Calculated properties

SrCm2O4 [Cmcm] | r²SCAN shifted to the HSE06 gap | refractive index at 589 nm for light polarized along a: 2.17 | nb(589 nm): 2.12 | refractive index nc at 589 nm: 2.05
Ba4NiGa3 [Pmm2] | r2SCAN | optical dielectric constant (real part, 633 nm): 2.7 | Im(ε) at 633 nm: 15
InAl5P3N3 [P3m1] | HISS | calculated VBM–CBM gap: 0.57 eV
face-centered cubic Pd (100) deposited on cubic LaAlO3 (100), lattice match 2 | r²SCAN+rVV10 (remark: this method failed a lab check: work of separation) | W_sep: 1.68 J m-2
Mn2V3O8 [P63mc] | r²SCAN+rVV10 | calculated min. direct gap: 0.44 eV
Pt3Cd2Cu [P-3m1] | r2SCAN | DOS within ~0.2 eV of EF: 0.512 states/eV per atom
Pb2SiGe3 [P3m1] | r2SCAN | softest optical mode frequency at q = 0 (negative if unstable): 30.04 cm⁻¹
Ti5RhPd4 [P4/mmm] | r2SCAN | volume scaling exponent of the magnetic moment: 1.18 | bulk modulus of elasticity: 170 GPa
CdSnO2 [I-42d] | PBEsol (remark: without LO-TO splitting) | ω_max(Γ): 413 cm⁻¹
Sc4IrAu [P4/mmm], lattice parameters set to Ti4IrAu values | HSE06 | calculated VBM–CBM gap: 0.00 eV
KGaSb4 [Pnma] | r²SCAN+rVV10 | average K Bader charge: 0.78 e | average Ga Bader charge: 0.29 e | average Sb Bader charge: -0.27 e
KGdThTe6 [Amm2] | r²SCAN+rVV10 | main component Vzz of the EFG tensor at K: 0.45 ×10²¹ V/m² | η of the EFG at K: 0.56 | magnitude of e²qQ/h at the K site: 0.663 MHz | frequency of the uppermost K NQR line: 0.348 MHz | main component Vzz of the EFG tensor at Gd: 1.63 ×10²¹ V/m² | η of the EFG at Gd: 0.62
Li3Cr2MoO6 [C2/m] | r2SCAN (remark: doubtful) | volumetric mass density: 4.849 g/cc | average distance from each atom to its closest neighbor: 2.020 Å | lattice parameter along the a axis: 5.056 Å | b: 8.785 Å | c-axis length: 5.163 Å | conventional unit cell angle β: 108.9 degrees
CuAu-type NbIr (101) deposited on rhombohedral RbSmS2 (10-14) | r²SCAN+rVV10 (remark: this method failed a lab check: work of separation) | W_sep: 1.30 J m-2
Pd3Zn [Pm-3m] | r2SCAN | bare conduction-electron plasma energy Ep: 6.20 eV | localised surface plasmon Q factor (−ε1/ε2) for 633 nm light: 0.46 | solar energy absorption of an opaque layer: 30 % | T_vis of a 10 nm film: 25 % | mean imaginary dielectric constant ε₂ due to interband transitions at wavelengths of 800 to 2500 nm: 36
Ca2HfO4 [Pbam] | r2SCAN | maximum polar-mode LO frequency ωLO: 644 cm⁻¹
SrPd4Zn8 [I4/mmm] | r2SCAN | Pd 4d orbital occupancy per atom: 9.6 | DOS-weighted average of E − EF over occupied Pd 4d states: -3.42 eV | Zn 3d orbital occupancy per atom: 10 | DOS-weighted average of E − EF over occupied Zn 3d states: -7.54 eV
LiCu3Re6Te3S8 [R-3c] | MPB, on r²SCAN with the gap of HSE06 | smallest distance between the centers of two waveguides for 1310 nm light: 963 nm
Li2CeFeH8 [P2/m] | r2SCAN | CIE L*: 50 | a* value: 3 | yellowness (b*): -5 | CIELAB chroma C*: 5
CuZnSe2 [R3m] | optB86b-vdW | magnetization M: 0.00 μB/atom
LaYCu2O2S2 [P4mm] | r2SCAN | E above hull: 29 meV per atom | cohesive energy: 5.67 eV atom⁻¹ | volumetric mass density: 5.84 g/cc
MgSc2VO6 [P1] | r²SCAN+U | Curie temperature: 4.9 K | mean-field ordering temperature: 6.2 K | paramagnetic Curie–Weiss temperature: 6.2 K | magnon band width: 4.4 meV | magnon stiffness: 15 meV Å² | exchange stiffness A: 0.06 pJ/m
Mg3Ni2Ge3 [Cmcm] | r2SCAN | bare conduction-electron plasma energy Ep: 4.65 eV | minimum unscreened plasma energy over polarizations: 4.03 eV | energy of the lowest plasmon mode: 15.92 eV | localised surface plasmon Q factor (−ε1/ε2) for 633 nm light: 0.17 | solar energy absorption of an opaque layer: 40 % | T_vis of a 10 nm film: 29 %
SrYAgSe3 [C2/m] | r²SCAN+rVV10 | density of states effective mass for electrons: 0.46 m_e | CB effective density of states at 300 K: 7.9e+18 cm⁻³ | gap to the next-higher conduction band: 0.62 eV | hole effective mass: 0.54 m_e | mh* (DOS): 0.95 m_e | Nv at 300 K: 2.3e+19 cm⁻³